Within r²SCAN+rVV10 with HSE06 band edges, the tetragonal PbTiO$_{3}$(100)/rhombohedral SbI$_{3}$(01$\bar{1}$2) heterojunction is found to have a ΔE$_{v}$ (film relative to the substrate) of 0.17 eV and a ΔE$_{c}$ (film relative to the substrate) of 0.84 eV.
the tetragonal Na$_{2}$HgO$_{2}$(001)/trigonal La$_{2}$O$_{3}$(0001) heterojunction was studied in r²SCAN+rVV10 with HSE06 band edges, where its ΔE$_{v}$ (film relative to the substrate) equals 0.649 eV and its ΔE$_{c}$ (film relative to the substrate) equals -1.83 eV.
Within r²SCAN+rVV10 with HSE06 band edges, the tetragonal MgF$_{2}$(101)/orthorhombic LaGaO$_{3}$(110) heterojunction, lattice match 3 is found to have a ΔE$_{v}$ (film relative to the substrate) of -2.24 eV and a ΔE$_{c}$ (film relative to the substrate) of 1.88 eV.
C2/c Ta2O5(100) on Pna21 MgSiN2(010) was studied in r²SCAN+rVV10 with HSE06 band edges, where its ΔE$_{v}$ (film relative to the substrate) equals -0.60 eV and its ΔE$_{c}$ (film relative to the substrate) equals -1.50 eV.
the cubic ZnS(110)/fergusonite GdNbO$_{4}$(010) heterojunction was studied in r²SCAN+rVV10 with HSE06 band edges (remark: 4f levels left out), where its ΔE$_{v}$ (film relative to the substrate) equals 2.28 eV and its ΔE$_{c}$ (film relative to the substrate) equals 0.499 eV.
I41/a BaWO4(001) on Ibam SiSe2(110) was studied in r²SCAN+rVV10 with HSE06 band edges, where its ΔE$_{v}$ (film relative to the substrate) equals -1.39 eV and its ΔE$_{c}$ (film relative to the substrate) equals 2.17 eV.
R-3c Al2O3(01-12) on I-42d SiO2(001) was studied in r²SCAN+rVV10 with HSE06 band edges, where its ΔE$_{v}$ (film relative to the substrate) equals 0.99 eV and its ΔE$_{c}$ (film relative to the substrate) equals 1.35 eV.
Fm-3m CeO2(111) on P-3m1 ZrS2(0001) was studied in r²SCAN+rVV10 with HSE06 band edges, where its ΔE$_{v}$ (film relative to the substrate) equals -0.271 eV and its ΔE$_{c}$ (film relative to the substrate) equals 1.54 eV.
the monoclinic ScTaO$_{4}$(010)/orthorhombic Na$_{2}$PtO$_{2}$(011) heterojunction was studied in r²SCAN+rVV10 with HSE06 band edges, where its ΔE$_{v}$ (film relative to the substrate) equals -2.19 eV and its ΔE$_{c}$ (film relative to the substrate) equals 0.42 eV.
Pnma LaAsTe(001) on Amm2 BaTiO3(100) was studied in r²SCAN+rVV10 with HSE06 band edges, where its ΔE$_{v}$ (film relative to the substrate) equals 3.34 eV and its ΔE$_{c}$ (film relative to the substrate) equals 0.28 eV.
Within r²SCAN+rVV10 with HSE06 band edges, the cubic K$_{2}$PdCl$_{6}$(110)/cubic BaSnO$_{3}$(110) heterojunction is found to have a ΔE$_{v}$ (film relative to the substrate) of -0.403 eV and a ΔE$_{c}$ (film relative to the substrate) of -0.850 eV.
the hexagonal MoTe$_{2}$(0001)/orthorhombic Al$_{4}$CO$_{4}$(110) heterojunction was studied in r²SCAN+rVV10 with HSE06 band edges, where its ΔE$_{v}$ (film relative to the substrate) equals 1.89 eV and its ΔE$_{c}$ (film relative to the substrate) equals -2.11 eV.
Within r²SCAN+rVV10 with HSE06 band edges, the cubic ZnSe(110)/rhombohedral CuInO$_{2}$(11$\bar{2}$0) heterojunction is found to have a ΔE$_{v}$ (film relative to the substrate) of -0.351 eV and a ΔE$_{c}$ (film relative to the substrate) of 0.304 eV.
the cubic GaN(110)/monoclinic HfS$_{3}$(001) heterojunction was studied in r²SCAN+rVV10 with HSE06 band edges, where its ΔE$_{v}$ (film relative to the substrate) equals 0.52 eV and its ΔE$_{c}$ (film relative to the substrate) equals 1.58 eV.
the orthorhombic YF$_{3}$(010)/tetragonal MgF$_{2}$(110) heterojunction was studied in r²SCAN+rVV10 with HSE06 band edges, where its ΔE$_{v}$ (film relative to the substrate) equals -0.16 eV and its ΔE$_{c}$ (film relative to the substrate) equals 0.53 eV.
Pm-3m KMgF3(100) on Fm-3m BaTe(100) was studied in r²SCAN+rVV10 with HSE06 band edges, where its ΔE$_{v}$ (film relative to the substrate) equals -5.36 eV and its ΔE$_{c}$ (film relative to the substrate) equals 2.40 eV.
Within r²SCAN+rVV10 with HSE06 band edges, Ia-3 Ho2O3(110) on I-43d Bi4Ge3O12(110) (remark: 4f levels left out) is found to have a ΔE$_{v}$ (film relative to the substrate) of 0.246 eV and a ΔE$_{c}$ (film relative to the substrate) of 1.20 eV.
the cubic GeTe(100)/hexagonal MoTe$_{2}$(0001) heterojunction was studied in r²SCAN+rVV10 with HSE06 band edges, where its ΔE$_{v}$ (film relative to the substrate) equals 0.77 eV and its ΔE$_{c}$ (film relative to the substrate) equals -0.15 eV.
Within r²SCAN+rVV10 with HSE06 band edges, the tetragonal BaO$_{2}$(110)/trigonal Ag$_{2}$BaS$_{2}$(10$\bar{1}$1) heterojunction is found to have a ΔE$_{v}$ (film relative to the substrate) of -1.09 eV and a ΔE$_{c}$ (film relative to the substrate) of 0.784 eV.
the orthorhombic Sc$_{2}$Te$_{3}$(001)/tetragonal AlGaAs$_{2}$(100) [zincblende (110)] heterojunction was studied in r²SCAN+rVV10 with HSE06 band edges, where its ΔE$_{v}$ (film relative to the substrate) equals 0.54 eV and its ΔE$_{c}$ (film relative to the substrate) equals -0.89 eV.
the orthorhombic V$_{2}$MoO$_{8}$(010)/tetragonal ScVO$_{4}$(110) heterojunction was studied in r²SCAN+rVV10 with HSE06 band edges, where its ΔE$_{v}$ (film relative to the substrate) equals 0.472 eV and its ΔE$_{c}$ (film relative to the substrate) equals -1.72 eV.
I-42d AgAlS2(101) on P4mm BaTiO3(100) was studied in r²SCAN+rVV10 with HSE06 band edges, where its ΔE$_{v}$ (film relative to the substrate) equals 2.23 eV and its ΔE$_{c}$ (film relative to the substrate) equals 2.14 eV.
Within r²SCAN+rVV10 with HSE06 band edges, the tetragonal LaCuOSe(102)/orthorhombic LaYO$_{3}$(100) heterojunction is found to have a ΔE$_{v}$ (film relative to the substrate) of 2.55 eV and a ΔE$_{c}$ (film relative to the substrate) of -1.18 eV.
the monoclinic Ba$_{3}$As$_{14}$(011)/hexagonal CdSe(10$\bar{1}$0) heterojunction was studied in r²SCAN+rVV10 with HSE06 band edges, where its ΔE$_{v}$ (film relative to the substrate) equals 0.90 eV and its ΔE$_{c}$ (film relative to the substrate) equals 1.20 eV.
Within r²SCAN+rVV10 with HSE06 band edges, the cubic ZnS(110)/pyrochlore La$_{2}$Zr$_{2}$O$_{7}$(110) heterojunction is found to have a ΔE$_{v}$ (film relative to the substrate) of 1.49 eV and a ΔE$_{c}$ (film relative to the substrate) of -0.65 eV.
the rock-salt LiH(100)/spinel Co$_{3}$O$_{4}$(100) heterojunction was studied in r²SCAN+rVV10 with HSE06 band edges, where its ΔE$_{v}$ (film relative to the substrate) equals 1.59 eV and its ΔE$_{c}$ (film relative to the substrate) equals 2.35 eV.
Within r²SCAN+rVV10 with HSE06 band edges, the cubic Y$_{2}$Ti$_{2}$O$_{7}$(110)/cubic InP(110) heterojunction is found to have a ΔE$_{v}$ (film relative to the substrate) of -3.07 eV and a ΔE$_{c}$ (film relative to the substrate) of 0.0454 eV.
Within r²SCAN+rVV10 with HSE06 band edges, the tetragonal CuGaTe$_{2}$(110)/cubic BaSnO$_{3}$(110) heterojunction is found to have a ΔE$_{v}$ (film relative to the substrate) of 2.95 eV and a ΔE$_{c}$ (film relative to the substrate) of 1.56 eV.
the InSe(0001) [P6$_{3}$/mmc]/trigonal Pd$_{3}$P$_{2}$S$_{8}$(0001) heterojunction was studied in r²SCAN+rVV10 with HSE06 band edges, where its ΔE$_{v}$ (film relative to the substrate) equals 1.42 eV and its ΔE$_{c}$ (film relative to the substrate) equals 0.0181 eV.
Within r²SCAN+rVV10 with HSE06 band edges, the hexagonal PbI$_{2}$(0001) [4H polytype]/rhombohedral Te$_{4}$O$_{9}$(0001) heterojunction is found to have a ΔE$_{v}$ (film relative to the substrate) of 0.950 eV and a ΔE$_{c}$ (film relative to the substrate) of -0.472 eV.
Within r²SCAN+rVV10 with HSE06 band edges, a KHoS2 (0001) (R-3m)/Ag2BaSnSe4 (010) (I222) heterostructure (remark: 4f levels left out) is found to have a ΔE$_{v}$ (film relative to the substrate) of 0.609 eV and a ΔE$_{c}$ (film relative to the substrate) of 2.92 eV.
Within r²SCAN+rVV10 with HSE06 band edges, the cubic BeS(110)/cubic ScNiBi(110) heterojunction is found to have a ΔE$_{v}$ (film relative to the substrate) of -2.69 eV and a ΔE$_{c}$ (film relative to the substrate) of 1.19 eV.